Simulation summary

Formula  Symmetry  System  experiment  Theory  Result
Ga5Al3Sb6As2  Cm, no. 8  -  -  HSE  calculated minimum direct energy gap 1.170 eV
BaSrZr2O6  Pmm2  on the lattice of BaSrTi2O6  -  HSEsol  calculated minimum direct energy gap 5.198 eV
Ba2AuP  R-3m  -  -  HSE  calculated minimum direct energy gap 1.300 eV
ReAlSi  I4mm, no. 107  -  -  DFT-LDA  calculated minimum direct energy gap 0.973 eV
wakefieldite (YVO4)  -  (001) plane strained biaxially by -3%  unstrained YVO4 (I41/amd): band gap = 3.8 eV  TM  calculated minimum direct energy gap 2.967 eV
Sc2In3AlN6  Cmmm, no. 65  keeping the Sc2Ga3AlN6 lattice  -  DD-PBE0  calculated minimum direct energy gap 3.618 eV
MgCN2  R-3m, no. 166  (0001) plane strained biaxially by +1%  -  HSE  calculated minimum direct energy gap 5.736 eV
BeTe  P4_2/mnm, no. 136  +1% uniaxial deformation along [110]  unstrained BeTe (F-43m): smallest direct gap = 4.2 eV  MVS  calculated minimum direct energy gap 3.010 eV
Mg3ZnO4  P-6m2, no. 187  +2% uniaxial deformation along [11-20]  -  r2SCAN+D3(BJ)  calculated minimum direct energy gap 3.256 eV
RaInO6I  P312, no. 149  -  -  HSE  calculated minimum direct energy gap 3.968 eV
YCuS2  C2/m, no. 12  -  -  DD-r2SCANH  calculated minimum direct energy gap 2.734 eV
MgInAlTe4  I-4  -  -  HSE  calculated minimum direct energy gap 2.370 eV
InAl2GaBAs5  Cm, no. 8  (001) plane strained biaxially by +1%  -  HSE  calculated minimum direct energy gap 1.299 eV; strain energy 1.847 meV per atom; average in-plane normal stress (+ tensile, − compressive) 1.344 GPa
XeF4  I4/m, no. 87  external pressure of 2 GPa  -  evGW@r2SCAN  calculated minimum direct energy gap 8.397 eV
Pb2Zn3Se3Te2  R3m, no. 160  keeping the Cd2Zn3Se3Te2 lattice  -  DD-PBE0+SOC  calculated minimum direct energy gap 1.309 eV
InSeS  P2_1/c, no. 14  -  -  PBEsol+D3(BJ)  calculated minimum direct energy gap 1.453 eV